Simulation summary

Formula  Symmetry  Theory  Static dielectric constant
CdBi2Cs4Cl12  R-3m  r²SCAN and r²SCAN+rVV10  8.5